Compound  Space group  Method  Width of hyperbolic range [eV]  Mean interband ε2 from 800 to 2500 nm
AlY6Se3S2  C2/m, no. 12  r²SCAN  0.00  19
In4Pd  P4/mmm, no. 123  r²SCAN  0.00  39
Ga6CuPd2  P-3m1, no. 164  r²SCAN  0.00  42
YbPt2Si2  I4/mmm  r²SCAN  0.00  39
Sc6Rh5Ag  Immm  r²SCAN  0.00  36
Zn2Pt3Sr3  Cmcm, no. 63  r²SCAN  0.00  35
Ca3Pd8Cu  R3m  r²SCAN  0.00  41
SnAu5La6  Cmmm, no. 65  r²SCAN  0.00  40
CuNi2Co  Pmmm, no. 47  r²SCAN  0.00  42
AlAu2Ba2  C2/m, no. 12  r²SCAN  0.00  32
In2AuSr2  C2/m, no. 12  r²SCAN  0.00  29
LaPt2In7  I4/mmm  r²SCAN  0.00  37
ordered CuSb0.5As0.5  Amm2, no. 38  r²SCAN  0.43  30
GaIrNiSc  I-4m2, no. 119  r²SCAN  0.00  28
NiRh2Pd  P4/mmm  r²SCAN  0.00  58
CaGa6  P4/mmm  r²SCAN  0.00  24